WC-type ZrSe / r²SCAN / lowest optical phonon frequency at Γ (imaginary shown as negative): 227.3 cm^-1
AlHf4N4 [I4/m], at 4 GPa / MACE-MPA-0 (machine-learned potential) / lowest optical phonon frequency at Γ (imaginary shown as negative): 86.07 cm^-1
CsCl-type rhodium aluminide, -2% equibiaxial strain in (111) / GGA-PBEsol / lowest optical phonon frequency at Γ (imaginary shown as negative): 271.1 cm^-1
orthorhombic copper tin telluride Cu₂SnTe₃ [Imm2], +0.8% equibiaxial strain in (001) / r²SCAN / lowest optical phonon frequency at Γ (imaginary shown as negative): 47.97 cm^-1
Pb2Cd2S3Se [R-3m], +1.2% shear strain between [1-100] and [0001] / r²SCAN / lowest optical phonon frequency at Γ (imaginary shown as negative): 43.99 cm^-1
tetragonal Y₃Ag₂In intermetallic [P4/mmm] / GGA-PBEsol / lowest optical phonon frequency at Γ (imaginary shown as negative): 65.74 cm^-1 / basal-plane ρe-ph at room temperature: 43.12 μΩ-cm / phonon-limited electrical resistivity ρc at room temperature: 47.20 μΩ-cm / dimensionless electron–phonon coupling λel-ph: 0.359 / electron mean free path at room temperature: 4.289 nm
CsHSe3 [P21] / r²SCAN / lowest optical phonon frequency at Γ (imaginary shown as negative): 18.79 cm^-1 / one-third of the trace of the high-frequency dielectric tensor: 4.131 / n_avg (long-wavelength limit, mean over directions): 2.033
chalcopyrite silver aluminum sulfide, -1.2% equibiaxial strain in (001) / r²SCAN / lowest optical phonon frequency at Γ (imaginary shown as negative): 35.86 cm^-1 / isotropic average of the lattice thermal conductivity tensor at room temperature: 1.314 W m-1 K-1 / lattice thermal conductivity perpendicular to the c axis at room temperature: 1.356 W m-1 K-1 / lattice thermal conductivity in the c direction at room temperature: 1.231 W m-1 K-1 / isotopically pure lattice thermal conductivity κ_pure at room temperature, averaged over x, y and z: 1.320 W m-1 K-1
YNbO4 [Cmcm] / r²SCAN+D3(BJ) / lowest optical phonon frequency at Γ (imaginary shown as negative): 103.5 cm^-1 / one-third of the trace of the high-frequency dielectric tensor: 3.465 / n_avg (long-wavelength limit, mean over directions): 1.861
rhombohedral ordered Cd₀.₅Hg₀.₅S₀.₅Te₀.₅ [R3m], (101̄0) in-plane biaxial strain of -3.6%, no out-of-plane cell relaxation / Stillinger-Weber (force field) / lowest optical phonon frequency at Γ (imaginary shown as negative): 31.79 cm^-1
orthorhombic Ag₃PS₄ (silver thiophosphate) [Pmn2₁], +1% equibiaxial strain in (001) / r²SCAN / lowest optical phonon frequency at Γ (imaginary shown as negative): 24.86 cm^-1
tetragonal Ir₃CuAl₄ intermetallic [P4/mmm] / HSE / lowest optical phonon frequency at Γ (imaginary shown as negative): 76.61 cm^-1
ceria (CeO₂) [Fm3̄m], uniaxial strain ∥ [001]: -1.5% / GGA-PBEsol / lowest optical phonon frequency at Γ (imaginary shown as negative): 285.5 cm^-1
tetragonal LaBi₂O₄Br [P4/mmm], +1.6% axial strain along [100] at fixed cross-section / r²SCAN / lowest optical phonon frequency at Γ (imaginary shown as negative): 45.27 cm^-1 / one-third of the trace of the high-frequency dielectric tensor: 5.466 / n_avg (long-wavelength limit, mean over directions): 2.338
monoclinic AlB₃P₃As [Pm] / GGA-PBEsol / lowest optical phonon frequency at Γ (imaginary shown as negative): 74.54 cm^-1
1T-niobium ditelluride, uniaxial strain ∥ [112̄0]: +2.25% / HSE06+D3(BJ) / lowest optical phonon frequency at Γ (imaginary shown as negative): 122.0 cm^-1
tetragonal ScTi₃Ag₄ intermetallic [I4mm] / MACE-MPA-0 (machine-learned potential) / lowest optical phonon frequency at Γ (imaginary shown as negative): 66.82 cm^-1
MgAl2O4 spinel [Fd-3m] / GGA-PBEsol / lowest optical phonon frequency at Γ (imaginary shown as negative): 254.3 cm^-1 / isotropic average of the lattice thermal conductivity tensor at room temperature: 34.22 W m-1 K-1 / isotopically pure lattice thermal conductivity κ_pure at room temperature, averaged over x, y and z: 34.64 W m-1 K-1; vs experiment: thermal conductivity = 15 W/(m K) (ceramic)
hexagonal magnesium aluminum boride MgAl₂B₆ [P6/mmm] / HSE / lowest optical phonon frequency at Γ (imaginary shown as negative): 249.8 cm^-1
cubic V₄FeW₃ intermetallic [Im3̄m] / GGA-PBEsol / lowest optical phonon frequency at Γ (imaginary shown as negative): 139.9 cm^-1
GeO2 [I41/amd] / rigid-ion Morse (force field) / lowest optical phonon frequency at Γ (imaginary shown as negative): 240.2 cm^-1
YCu6Sb [P4/mmm] / GGA-PBEsol / lowest optical phonon frequency at Γ (imaginary shown as negative): -42.81 cm^-1
orthorhombic TaRuRhNi intermetallic [Pmmm] / GGA-PBEsol / lowest optical phonon frequency at Γ (imaginary shown as negative): 133.3 cm^-1 / dimensionless electron–phonon coupling λel-ph: 0.323 / electron mean free path at room temperature: 6.980 nm
Ca2MgAl3 [R-3m] / PET-MAD-S 1.6 (machine-learned potential) / lowest optical phonon frequency at Γ (imaginary shown as negative): 150.1 cm^-1
BeZn3Te3S [Cm] / GGA-PBEsol / lowest optical phonon frequency at Γ (imaginary shown as negative): 65.57 cm^-1 / one-third of the trace of the high-frequency dielectric tensor: 8.155 / n_avg (long-wavelength limit, mean over directions): 2.856
15R-silicon carbide, uniaxial strain ∥ [112̄0]: -1.6% / non-SCC DFTB (tight binding) / lowest optical phonon frequency at Γ (imaginary shown as negative): 173.2 cm^-1
trigonal CdHg₅S₂Te₄ [P3m1] / Stillinger-Weber (force field) / lowest optical phonon frequency at Γ (imaginary shown as negative): 20.45 cm^-1
tetragonal ordered Sc₄ZrZn₀.₅Hg₀.₅ [I4/mmm] / r²SCAN / lowest optical phonon frequency at Γ (imaginary shown as negative): 60.22 cm^-1
tetragonal Mg₆LaSc intermetallic [P4/mmm] / PET-OMat-S (machine-learned potential) / lowest optical phonon frequency at Γ (imaginary shown as negative): 53.62 cm^-1
cubic MgPtCuGa intermetallic [F4̄3m] / r²SCAN / lowest optical phonon frequency at Γ (imaginary shown as negative): 94.64 cm^-1
AuCuAl2O4 [P-6m2] / r²SCAN / lowest optical phonon frequency at Γ (imaginary shown as negative): 72.94 cm^-1 / isotropic average of the lattice thermal conductivity tensor at room temperature: 34.19 W m-1 K-1 / lattice thermal conductivity perpendicular to the c axis at room temperature: 38.53 W m-1 K-1 / lattice thermal conductivity in the c direction at room temperature: 25.52 W m-1 K-1 / isotopically pure lattice thermal conductivity κ_pure at room temperature, averaged over x, y and z: 34.42 W m-1 K-1
monoclinic lanthanum silver oxide La₂Ag₂O₅ [C2/m], -4.5% equibiaxial strain in (100) / r²SCAN / lowest optical phonon frequency at Γ (imaginary shown as negative): 63.43 cm^-1